C14H14N4O4 [P-1, #2]; rVV10; conventional cell volume (Z = 1): 331.7 Å³